Calculated properties

We ran rVV10 on HfMo2O8 (P-3m1) (remark: doubtful: it relaxed to a cell whose proportions differ from the given one's by over 8%) and found that its conventional cell volume (Z = 1) is 175.7 Å³ and its volume per atom is 15.97 Å³.

We ran r²SCAN on monoclinic Na$_{2}$Ca$_{3}$PbO$_{6}$ (C2/m) and found that its unit cell volume is 318.7 Å³ and its number of formula units Z is 2.

We ran vdW-DF-C09 on monoclinic TiSiN$_{2}$O (Cc) and found that its cell volume V is 279.1 Å³ and its number of formula units Z is 4.

When tetragonal Ti$_{5}$VFe$_{4}$ (P4/mmm) is calculated with r²SCAN, the cell volume is 132.9 Å³ and the number of atoms in the cell is 10.

We ran r²SCAN on LiClO4 (I-4) and found that its cell volume is 182.3 Å³ and its number of atoms in the cell is 12.

We ran r²SCAN on triclinic Na$_{2}$ZrGe$_{2}$O$_{7}$ (P$\bar{1}$) and found that its volume of the unit cell (24 atoms) is 322.8 Å³ and its volume per atom is 13.45 Å³.

We ran GGA-PBEsol on rhombohedral ordered Ga$_{0.2}$Al$_{0.8}$P (R3m) and found that its volume of the conventional unit cell (hexagonal axes, 30 atoms) is 612.0 Å³.

We ran SevenNet-l3i5+D3(BJ) (machine-learned potential) on cubic sodium niobate (Pm$\bar{3}$m) and found that its unit cell volume is 63.50 Å³ and its number of formula units Z is 1.

When hexagonal SrLiAs (P6$_{3}$/mmc) is calculated with HISS, the volume of the unit cell is 141.6 Å³ and the number of atoms in the cell is 6.

We ran GGA-PBEsol on Ti5Co2NiC5 (Pmma) and found that its conventional cell volume (26 atoms) is 265.7 Å³ and its volume per atom is 10.22 Å³.

We ran r²SCAN on Sr3W2O9 (R-3c) and found that its cell volume (hexagonal axes) is 1121 Å³ and its number of formula units Z is 6.

When SbSe (P-3m1) is calculated with PET-OMat-S+D3(BJ) (machine-learned potential), the cell volume V is 324.2 Å³ and the number of formula units Z is 6.